Calculated properties

[r²SCAN+rVV10] amorphous Ti45Nb40Sc10Zr5 oxide (remark: a learned potential made the glass): electronic dielectric constant = 5.02, static dielectric constant = 25.4
[r²SCAN+rVV10] melt-quenched amorphous 50Ta2O5-16.4Ga2O3-27.6TiO2-6Nb2O5 (mol%) (remark: a learned potential made the glass): electronic dielectric constant = 4.39, static dielectric constant = 19.4
[r²SCAN+rVV10] amorphous Ga30In29Sn29Zn12 oxide (remark: a learned potential made the glass): electronic dielectric constant = 4.21, static dielectric constant = 16.2
[r²SCAN+rVV10] melt-quenched amorphous Si0.84Zr0.16O0.301N1.133 (remark: a learned potential made the glass): electronic dielectric constant = 4.28, static dielectric constant = 9.97
[r²SCAN+rVV10] melt-quenched amorphous 28.1Al2O3-15.8B2O3-28.8CaO-27.3SiO2 (mol%) (remark: a learned potential made the glass): electronic dielectric constant = 2.60, static dielectric constant = 7.36
[r²SCAN+rVV10] melt-quenched amorphous 65SnO2-35ZnO (mol%) (remark: a learned potential made the glass): electronic dielectric constant = 4.29, static dielectric constant = 15.2
[r²SCAN+rVV10] amorphous N55Si45 at 3.076 g/cm³ (remark: a learned potential made the glass): electronic dielectric constant = 4.74, static dielectric constant = 10.1
[r²SCAN+rVV10] melt-quenched amorphous 75HfO2-25Al2O3 (mol%) (remark: a learned potential made the glass): electronic dielectric constant = 3.84, static dielectric constant = 16.7
[r²SCAN+rVV10] melt-quenched amorphous Al0.4Si0.3Y0.3O1.37N0.187 (remark: a learned potential made the glass): electronic dielectric constant = 3.17, static dielectric constant = 10.5
[r²SCAN+rVV10] melt-quenched amorphous 69.1SnO2-18.6GeO2-9.3ZnO-3.1Al2O3 (mol%) (remark: a learned potential made the glass): electronic dielectric constant = 4.07, static dielectric constant = 13.4
[r²SCAN+rVV10] melt-quenched amorphous Ge19Se72S9 (remark: a learned potential made the glass): electronic dielectric constant = 6.21, static dielectric constant = 7.69